First-principles data

[r2SCAN+U] CaVO3 [P-1] (remark: has imaginary modes; may be too low, without LO-TO splitting): maximum phonon frequency = 795 cm-1
[rev-vdW-DF2] rhombohedral LaCdPS [R3̄m]: electron effective mass = 0.17 m₀
[PET-OMat-S (machine-learned potential)] orthorhombic La₂NiZn [Amm2], at 1.5 GPa (remark: without LO-TO splitting): highest optical phonon frequency at Γ = 175 cm-1
[r²SCAN] hexagonal Hf₃Co₂Ga₄ [P6̄]: logarithmic volume derivative of the magnetic moment = 2.87, inverse volume compressibility = 148 GPa